Task: estimate the PET-OMat-S (machine-learned potential) result for Al1 Au1 C2 Nb4 [P-6m2].
Answer: elastic tensor component C44 83.22 GPa, Poisson's ratio (Voigt–Reuss–Hill average) 0.293, polycrystalline longitudinal sound velocity 5.718 km s⁻¹, shear sound speed (polycrystalline) 3.092 km s⁻¹ and Debye temperature from elastic wave velocities 415.9 K

Q: What does PET-OMat-S (machine-learned potential) give for La6TeS12 [R-3]?
A: The elastic tensor component C44 is 14.16 GPa, the Poisson's ratio (Voigt–Reuss–Hill average) is 0.372, the polycrystalline longitudinal sound velocity is 4.149 km s⁻¹, the shear sound speed (polycrystalline) is 1.872 km s⁻¹ and the Debye temperature from elastic wave velocities is 208.5 K.

Task: estimate the MACE-MPA-0 (machine-learned potential) result for As1 Au1 O4 [I-4].
Answer: elastic tensor component C44 22.25 GPa, Poisson's ratio (Voigt–Reuss–Hill average) 0.193, polycrystalline longitudinal sound velocity 3.423 km s⁻¹, shear sound speed (polycrystalline) 2.112 km s⁻¹ and Debye temperature from elastic wave velocities 283.0 K

Measurements on Ge1 S2 (amorphous) find a Debye temperature of 170 K (low-temperature limit).
Q: What does MACE-MPA-0 (machine-learned potential) give for Ge1 S2 [I-42d]?
A: The elastic tensor component C44 is 21.31 GPa, the Poisson's ratio (Voigt–Reuss–Hill average) is 0.232, the polycrystalline longitudinal sound velocity is 3.747 km s⁻¹, the shear sound speed (polycrystalline) is 2.213 km s⁻¹ and the Debye temperature from elastic wave velocities is 248.6 K.

Task: estimate the MACE-MPA-0 (machine-learned potential) result for C3 Mo2 Ti1 Zr3 [P3m1].
Answer: elastic tensor component C44 22.21 GPa, Poisson's ratio (Voigt–Reuss–Hill average) 0.360, polycrystalline longitudinal sound velocity 5.441 km s⁻¹, shear sound speed (polycrystalline) 2.543 km s⁻¹ and Debye temperature from elastic wave velocities 350.5 K

Q: What does MACE-MPA-0 (machine-learned potential) give for CaLa5 [P4/mmm]?
A: The elastic tensor component C44 is 23.68 GPa, the Poisson's ratio (Voigt–Reuss–Hill average) is 0.217, the polycrystalline longitudinal sound velocity is 2.969 km s⁻¹, the shear sound speed (polycrystalline) is 1.785 km s⁻¹ and the Debye temperature from elastic wave velocities is 175.3 K.

Q: What does SevenNet-l3i5 (machine-learned potential) give for B1 Br2 Mg1 O3 Tl1 Zn1 [R3]?
A: The elastic tensor component C44 is 5.96 GPa, the Poisson's ratio (Voigt–Reuss–Hill average) is 0.337, the polycrystalline longitudinal sound velocity is 3.506 km s⁻¹, the shear sound speed (polycrystalline) is 1.739 km s⁻¹ and the Debye temperature from elastic wave velocities is 201.3 K.

Q: What does PET-OMat-S (machine-learned potential) give for Br2 Ca1 Hg1 [R-3m]?
A: The elastic tensor component C44 is 0.61 GPa, the Poisson's ratio (Voigt–Reuss–Hill average) is 0.258, the polycrystalline longitudinal sound velocity is 1.460 km s⁻¹, the shear sound speed (polycrystalline) is 0.834 km s⁻¹ and the Debye temperature from elastic wave velocities is 79.61 K.

Task: estimate the MACE-MPA-0 (machine-learned potential) result for Ba1 Li2 O4 Si1 [I-42m].
Answer: elastic tensor component C44 32.59 GPa, Poisson's ratio (Voigt–Reuss–Hill average) 0.295, polycrystalline longitudinal sound velocity 5.766 km s⁻¹, shear sound speed (polycrystalline) 3.108 km s⁻¹ and Debye temperature from elastic wave velocities 441.6 K

Q: What does PET-OMat-S (machine-learned potential) give for Ni5 Pd1 [P-62m]?
A: The elastic tensor component C44 is 49.20 GPa, the Poisson's ratio (Voigt–Reuss–Hill average) is 0.351, the polycrystalline longitudinal sound velocity is 5.410 km s⁻¹, the shear sound speed (polycrystalline) is 2.594 km s⁻¹ and the Debye temperature from elastic wave velocities is 383.1 K.

Q: What does MACE-MPA-0 (machine-learned potential) give for Be2 Ge1 P4 Ti1 [I-4]?
A: The elastic tensor component C44 is 28.24 GPa, the Poisson's ratio (Voigt–Reuss–Hill average) is 0.386, the polycrystalline longitudinal sound velocity is 5.692 km s⁻¹, the shear sound speed (polycrystalline) is 2.455 km s⁻¹ and the Debye temperature from elastic wave velocities is 311.9 K.

Task: estimate the MACE-MPA-0 (machine-learned potential) result for Au2 B1 Rh4 Sc2 [I4/mmm].
Answer: elastic tensor component C44 41.41 GPa, Poisson's ratio (Voigt–Reuss–Hill average) 0.361, polycrystalline longitudinal sound velocity 4.662 km s⁻¹, shear sound speed (polycrystalline) 2.175 km s⁻¹ and Debye temperature from elastic wave velocities 294.7 K